First-principles data

Pb3Hf2NbO9 (P4/mmm, no. 123)
functional: SevenNet-l3i5 (machine-learned potential)
volume of the unit cell: 213.3 Å³
number of atoms in the cell: 15

Lu2Cu2S5 (P42/m)
functional: HSE06
volume of the unit cell: 352.7 Å³
number of formula units Z: 2
volume per atom: 19.59 Å³

WCu (P63/mmc, no. 194)
functional: HSE06
volume of the unit cell: 59.87 Å³
number of atoms in the cell: 4

B2 CoAl (Pm-3m)
functional: CHGNet 0.3.0 (machine-learned potential)
volume of the unit cell: 23.25 Å³
number of formula units Z: 1

Ga20Nb4PO39N (P1, no. 1)
functional: r2SCAN
volume of the unit cell: 730.0 Å³
number of formula units Z: 1

Hf3TaC2N2 (Cmmm, no. 65)
functional: PBEsol
volume of the unit cell (16 atoms): 184.1 Å³

Ca2ZrS2Se2 (I4/mmm)
functional: r2SCAN
volume of the unit cell: 363.7 Å³
number of formula units Z: 2

YCo3B2 (P6/mmm, no. 191)
functional: TM
volume of the unit cell (6 atoms): 63.62 Å³

Ti4CoCu8Al3 (P4/mmm)
functional: PBEsol
volume of the unit cell: 209.8 Å³
number of formula units Z: 1

GeBi2Se2Te2 (I-4m2, no. 119)
functional: PET-OMAD-S (machine-learned potential)
volume of the unit cell (14 atoms): 422.7 Å³

TiMo (Pm-3m, no. 221)
functional: r2SCAN+rVV10
volume of the unit cell (2 atoms): 31.10 Å³

BN (P63/mmc, no. 194)
functional: rev-vdW-DF2
volume of the unit cell (4 atoms): 21.76 Å³

TaNbC (P3m1, no. 156)
functional: r2SCAN
volume of the unit cell (Z = 3): 125.8 Å³
volume per atom: 13.97 Å³

SrVO3F (Pnma, no. 62)
functional: r2SCAN
volume of the unit cell (Z = 4): 323.8 Å³
volume per atom: 13.49 Å³

Zr4S7Se (Cm)
functional: PET-OMat-S+D3(BJ) (machine-learned potential)
volume of the unit cell: 533.0 Å³
number of formula units Z: 2

NbMoO2 (Pm)
functional: r2SCAN
volume of the unit cell: 458.6 Å³
number of atoms in the cell: 36

Y2ZnAl2 (P4/mbm, no. 127)
functional: r2SCAN
volume of the unit cell (Z = 2): 222.4 Å³

Cu2GeSSe2 (Cmc21, no. 36)
functional: PBEsol
volume of the unit cell: 480.0 Å³
number of formula units Z: 4

NiCoB2 (Pmn21, no. 31)
functional: PBEsol
volume of the unit cell (8 atoms): 61.61 Å³

Ru7Pd (Im-3m, no. 229)
functional: LAK
volume of the unit cell (Z = 2): 236.0 Å³
volume per atom: 14.75 Å³

BaAgBi (P63/mmc)
functional: r2SCAN
volume of the unit cell: 201.1 Å³
number of atoms in the cell: 6

TiTaCr4 (F-43m)
functional: r2SCAN+rVV10
volume of the unit cell (24 atoms): 320.0 Å³
volume per atom: 13.33 Å³

Cs2RbI3 (P-3m1, no. 164)
functional: r2SCAN+D3(BJ)
volume of the unit cell (6 atoms): 275.6 Å³

Y3Pt8Ag (R3m, no. 160)
functional: r2SCAN
volume of the unit cell (hexagonal axes): 658.1 Å³
number of atoms in the cell: 36